First-principles data

Within r²SCAN, monoclinic TaSbO4 [Cc] is found to have a conventional cell volume (24 atoms) of 328.3 Å³.

Within r2SCAN+D3(BJ), tetragonal CaCu4Zn4 [I4/m] is found to have a conventional cell volume of 284.9 Å³, a number of formula units Z of 2 and a volume per atom of 15.83 Å³.

tetragonal Nb2Pt [I4/mcm] was studied in TM, where its conventional cell volume (Z = 4) equals 209.9 Å³.

orthorhombic Ge7C [Amm2] was studied in r²SCAN, where its conventional cell volume (Z = 2) equals 319.5 Å³.

Within r²SCAN, hexagonal Hf2Se (dihafnium selenide) [P63/mmc] is found to have a conventional cell volume (6 atoms) of 125.3 Å³.

Within r2SCAN+rVV10, trigonal CuPd2Te6 [P-31m] is found to have a conventional cell volume of 216.3 Å³ and a number of formula units Z of 1.

Within GGA-PBE, trigonal LaZrSbO6 [P312] is found to have a conventional cell volume of 133.6 Å³ and a number of atoms in the cell of 9.

hexagonal ordered Ba0.5Sr0.5O [P-6m2] was studied in r²SCAN, where its conventional cell volume (4 atoms) equals 74.92 Å³ and its volume per atom equals 18.73 Å³.

Within r²SCAN, orthorhombic ordered Ba0.5Sr0.5In [Pmm2] is found to have a conventional cell volume of 141.4 Å³, a number of atoms in the cell of 4 and a volume per atom of 35.35 Å³.

Within r2SCAN+SOC, tetragonal TaMo4 [I4/mmm] is found to have a conventional cell volume of 160.7 Å³, a number of formula units Z of 2 and a volume per atom of 16.07 Å³.

orthorhombic NbO2F (niobium dioxyfluoride) [Amm2] was studied in r2SCAN+rVV10, where its conventional cell volume equals 122.7 Å³ and its number of formula units Z equals 2.

Within GGA-PBEsol, orthorhombic Ba2Ni2Al [Immm] is found to have a conventional cell volume of 248.1 Å³ and a number of formula units Z of 2.

Within GGA-PBEsol, orthorhombic Nb2MoO8 [Cmm2] is found to have a conventional cell volume of 304.5 Å³ and a number of formula units Z of 2.

Al2AsSb [P-4m2] was studied in GGA-PBEsol, where its conventional cell volume (4 atoms) equals 104.0 Å³ and its volume per atom equals 26.01 Å³.

Within rVV10, triclinic ZnCdAl2I8 [P1] is found to have a conventional cell volume (12 atoms) of 459.4 Å³.

Within r²SCAN, orthorhombic BaCu3O4 [Cmmm] is found to have a conventional cell volume (16 atoms) of 239.0 Å³ and a volume per atom of 14.94 Å³.

monoclinic W5Mo7 [P2/m] was studied in r²SCAN, where its conventional cell volume equals 188.9 Å³ and its number of formula units Z equals 1.

rhombohedral PbSnTe2 [R-3m] was studied in AM05, where its conventional cell volume (hexagonal axes, 12 atoms) equals 389.5 Å³.

Within MACE-MPA-0 (machine-learned potential), 211 MAX phase vanadium aluminum carbide is found to have a conventional cell volume (Z = 2) of 96.57 Å³.

AlVO2Se2 [P-6m2] was studied in PBE+D3(BJ), where its conventional cell volume (6 atoms) equals 87.43 Å³.

Within PBE+D3(BJ)-ATM+SOC, cubic Nb (niobium) [Im-3m] is found to have a conventional cell volume (2 atoms) of 35.07 Å³ and a volume per atom of 17.54 Å³.

tetragonal ZnTh(BO3)2 [I-42d] was studied in r²SCAN, where its conventional cell volume equals 461.6 Å³ and its number of atoms in the cell equals 40.

cubic AsH3 (arsine) [P213] was studied in r2SCAN+D4, where its conventional cell volume equals 242.6 Å³ and its number of atoms in the cell equals 16.

Within rVV10, monoclinic MgZnBi [C2/m] is found to have a conventional cell volume of 302.7 Å³ and a number of atoms in the cell of 12.